When FrMnGaF6 [Imma] is calculated with r2SCAN+U, the volume of the conventional unit cell is 587.2 Å³ and the number of atoms in the cell is 36.

We ran DFT-r2SCAN on Zn3Ag [P-6m2] and found that its volume of the conventional unit cell is 59.98 Å³ and its number of atoms in the cell is 4.